{"compound": "ZrOSe", "space_group": "P213", "method": "r²SCAN+SOC", "valence split off energy [eV]": 0.37, "valence spin splitting [meV]": 0.00, "conduction spin splitting [meV]": 31}
{"compound": "stannite Cu2CdSnS4", "method": "r²SCAN+SOC", "valence split off energy [eV]": 0.058, "valence spin splitting [meV]": 1, "valence spin splitting coefficient α [eV Å]": 0.13, "conduction spin splitting [meV]": 1, "conduction spin splitting coefficient α [eV Å]": 0.23}
{"compound": "half-Heusler LiCdSb", "method": "r²SCAN+SOC", "valence split off energy [eV]": 0.65, "valence spin splitting [meV]": 0.00, "conduction spin splitting [meV]": 0.00}
{"compound": "orthorhombic Ba2HgAsP", "space_group": "Cmc21, orthorhombic", "method": "r²SCAN+SOC", "valence split off energy [eV]": 0.14, "valence spin splitting [meV]": 0.00, "valence spin splitting coefficient α [eV Å]": 0.26, "conduction spin splitting [meV]": 7, "conduction spin splitting coefficient α [eV Å]": 0.36}